Q: What does MACE-MPA-0 (machine-learned potential) give for TaZnIn₂ (#123)?
A: The volume of the conventional unit cell is 75.77 Å³ and the number of formula units Z is 1.

Q: What does PET-OMat-S (machine-learned potential) give for Sn₃SiO₈ (#12)?
A: The unit cell volume (24 atoms) is 272.2 Å³.

Task: estimate the PBE+D3(BJ) result for WMoS2Se2 (Pm).
Answer: volume of the conventional unit cell 223.6 Å³ and number of formula units Z 2

Q: What does r²SCAN give for Ba2CBi (Cc)?
A: The unit cell volume is 1125 Å³, the number of atoms in the cell is 32 and the volume per atom is 35.15 Å³.

Q: What does GGA-PBEsol give for La₂AsSb (#123)?
A: The conventional cell volume is 124.5 Å³ and the number of atoms in the cell is 4.

Task: estimate the SevenNet-l3i5 (machine-learned potential) result for La₆Zn₄AlGa (#139).
Answer: volume of the conventional unit cell (24 atoms) 642.8 Å³

Task: estimate the MACE-MPA-0 (machine-learned potential) result for Pb₂TiSnO₆ (#160).
Answer: volume of the unit cell (hexagonal axes, 30 atoms) 405.8 Å³

Task: estimate the r2SCAN+rVV10 result for Tl₂HgBr₄ (#55).
Answer: volume of the unit cell (Z = 2) 460.6 Å³

Task: estimate the r2SCAN+rVV10 result for C₆H₅ClN₂O (#14).
Answer: conventional cell volume 629.4 Å³ and number of atoms in the cell 60

Task: estimate the GGA-PBEsol result for Th₂Al₅Pt (#38).
Answer: cell volume (Z = 2) 326.1 Å³ and volume per atom 20.38 Å³

Task: estimate the GGA-PBE result for EuTa2O6 (P-31m).
Answer: unit cell volume (9 atoms) 130.0 Å³ and volume per atom 14.45 Å³

Q: What does rev-vdW-DF2 give for zinc hydroxide (#4)?
A: The unit cell volume is 86.40 Å³, the number of atoms in the cell is 10 and the volume per atom is 8.640 Å³.

Task: estimate the HSE06+D3 result for C₂₈H₂₆Si₂ (#2).
Answer: unit-cell volume 596.3 Å³ and number of formula units Z 1

Task: estimate the r²SCAN result for SrScNiAs₂ (#119).
Answer: unit cell volume (10 atoms) 216.7 Å³ and volume per atom 21.67 Å³

Task: estimate the vdW-DF-cx result for Ba3SiSe (P3m1).
Answer: unit cell volume 189.0 Å³ and number of atoms in the cell 5

Q: What does HSE give for BaRhPb₃ (#107)?
A: The conventional cell volume is 289.4 Å³ and the number of formula units Z is 2.

Q: What does PET-OMAD-S (machine-learned potential) give for Sc4PdAg3 (P4/mmm)?
A: The volume of the unit cell (8 atoms) is 150.5 Å³.

Task: estimate the r²SCAN result for La₂Nd₂O₅ (#12).
Answer: unit cell volume 325.3 Å³ and number of atoms in the cell 18

Task: estimate the HSE result for rock salt indium arsenide (#225).
Answer: cell volume V (8 atoms) 182.6 Å³

Q: What does GGA-PBE give for Ti₃W₂Si₃ (#193)?
A: The cell volume V (16 atoms) is 245.1 Å³.

Task: estimate the CHGNet 0.3.0 (machine-learned potential) result for ZrTi2C3 (P-3m1).
Answer: cell volume V 66.86 Å³ and number of atoms in the cell 6

Task: estimate the vdW-DF3-opt1 result for krypton (#225).
Answer: unit cell volume (4 atoms) 168.6 Å³ and volume per atom 42.14 Å³

Q: What does r2SCAN+D3(BJ) give for TaAgAl (#74)?
A: The volume of the conventional unit cell is 192.1 Å³ and the number of atoms in the cell is 12.

Q: What does PBE+D3(BJ) give for Li₃Ag (#139)?
A: The unit cell volume is 123.0 Å³, the number of atoms in the cell is 8 and the volume per atom is 15.37 Å³.